{"formula": "MnBa2O4", "sg": "I4/mmm, #139", "xc": "r2SCAN+U", "free path beyond which half of the heat is carried at 300 K by the Boltzmann equation in r2SCAN+U [nm]": 19.8, "share of the heat-carrying phonons' scattering that is by four-phonon collisions at 300 K by the Boltzmann equation in r2SCAN+U [%]": 5.8}
{"formula": "inverse spinel Ga2FeO4", "sg": "Imma, #74", "xc": "r2SCAN+U", "free path beyond which half of the heat is carried at 300 K by the Boltzmann equation in r2SCAN+U [nm]": 122.7, "share of the heat-carrying phonons' scattering that is by four-phonon collisions at 300 K by the Boltzmann equation in r2SCAN+U [%]": 3.6, "share of the lattice thermal conductivity in r2SCAN+U at 300 K that is left in grains of 50 nm [%]": 37.6}